Computed values

Crystal	Symmetry	System	Functional	Remark	Sommerfeld constant [mJ/(mol K²)]
nickel subselenide (Ni3Se2)	#63	-	PBEsol+DMFT	-	13.415
Hf3CuCo2	#164	-	PBEsol+DMFT	-	19.950
Ti5Ru3	#123	-	PBEsol+DMFT	-	15.336
La2NiSb	#62	-1% uniaxial strain along [001]	PBEsol+DMFT	-	9.400
Hf2CrIn	#123	+0.8% uniaxial strain along [100]	PBEsol+DMFT	-	7.628
ordered RhAl0.125Ga0.875	#146	-	PBEsol+DMFT	doubtful: the average over energy may be far from the value at the Fermi level itself, and can even change the other way	0.758
BaFeCoP2	#119	-	PBEsol+DMFT	-	5.525
Nb10MnRe	#139	-	PBEsol+DMFT	-	29.06
CoPd4In5	#123	-	PBEsol+DMFT	-	18.59
Ir2Co3PtAl2	#47	+0.5% biaxial strain in the (001) plane	PBEsol+DMFT	-	56.552
RuWO5	#51	(100)-oriented surface, 5.8 Å film	PBEsol+DMFT	-	12.103
NbPt2	#71	-	PBEsol+DMFT	-	3.885